* cubic Zn7Co16Zr6 (Fm-3m): r2SCAN meta-GGA density 8.17 g/cm³, energy above competing phases 83 meV/atom, cohesive energy 4.28 eV/atom, states at Fermi level 0.69 per eV per atom